Computed values

formula; space group; case; theory; remark; result
AgScTe₂O₈; Cmmm; -; DFT (r2SCAN); -; "vibrational free energy at 50 K 64 meV/atom; vibrational free energy at 100 K 63 meV/atom; vibrational free energy at 200 K 53 meV/atom; vibrational free energy at 298 K 35 meV/atom; vibrational free energy at 600 K -54 meV/atom; vibrational free energy at 1000 K -228 meV/atom"
HoCrO₄ (holmium chromate); I4₁/a; -; r2SCAN+U; -; "Cr-site V_zz -4.27 ×10²¹ V/m²; Cr-site field-gradient asymmetry parameter 0.00; unsigned quadrupole coupling constant (QCC) of Cr 15.5 MHz; highest nuclear quadrupole resonance frequency of chromium 7.74 MHz; O-site V_zz 5.25 ×10²¹ V/m²; O-site field-gradient asymmetry parameter 0.68"
Ba₄SrSn₅O₁₅(102) slab; P4/mmm; outermost layer SrO, subsurface SnO₂, from the bulk band edges; DFT (r2SCAN); -; surface EA 3.62 eV
monoclinic dimethylarsinic acid (C₂H₇AsO₂); -; -; r2SCAN+rVV10; -; "DOS effective mass m_d* of the conduction band 0.50 m_e; N_c at 300 K 9e+18 cm⁻³; energy separation to the next conduction band 1.15 eV; hole effective mass 5.0 m_e; density of states effective mass of holes 8.9 m_e; N_v at 300 K 6.7e+20 cm⁻³"
AgZn₂InS₄; I4̄2m; bands: hse06, direction: fastest, kelvin: 300, field: 100, length: 50, mass: 0.18, screening: 0.062; ensemble Monte Carlo (on r2SCAN's valleys corrected by HSE06, with an input set by hand); with an input chosen by hand; "electron v_d,max 1.80 10⁷ cm/s; field strength at which the electron drift velocity rises to 90% of its maximum 53 kV/cm; field E_peak of maximum electron drift velocity 71 kV/cm; percentage fall in electron velocity from its maximum on doubling the field 33 %; drift velocity of electrons in an electric field of 100 kV/cm 1.58 10⁷ cm/s; electron ⟨E⟩ at 100 kV/cm 0.693 eV"
CdAl₄As₄Se; R3m; cadmium vacancy, in the growth that favours it most; r2SCAN with HSE06 band edges; further charges may be stable; formation energy with the Fermi level at midgap 1.12 eV
C₁₀H₁₈N₂O₅; P2₁; -; r2SCAN+rVV10; -; "E_above_hull 104 meV/atom; crystal binding energy relative to isolated atoms 4.54 eV per atom; calculated density 1.45 g cm⁻³"
Zr2Ru; P-3m1; on the lattice of Ta2Ru; DFT (r2SCAN); -; lowest optical phonon frequency at Γ (imaginary shown as negative) 119.5 cm-1
Li2SrBr4; C2/m; -; hybrid DFT (HSE06); -; calculated VBM–CBM gap 5.79 eV
ScTe₅; Cmcm; -; hybrid DFT (HSE06); -; calculated VBM–CBM gap 0.00 eV
CoPtNiAl; R3m; -; PBEsol+SOC; -; total magnetic moment per atom 0.42 μB per atom
BaSrSiO4; P212121; -; DFT (r2SCAN); -; "avg. Bader vol. (Ba) 23.0 Å³; avg. Bader vol. (Sr) 16.3 Å³; avg. Bader vol. (Si) 2.8 Å³; avg. Bader vol. (O) 15.4 Å³"